| Compound | Symmetry | Functional | ρ_calc [g/cm3] | Mean nearest-neighbour distance [Å] | Lattice constant a [Å] | b lattice parameter [Å] | Lattice constant c [Å] | Mean interatomic distance between antimony and its 4 nearest neighbouring atoms [Å] |
|---|---|---|---|---|---|---|---|---|
| Ga₃AlSb₂As₂ | Amm2 | r2SCAN meta-GGA | 5.062 | 2.529 | 4.181 | 8.357 | 11.82 | 2.621 |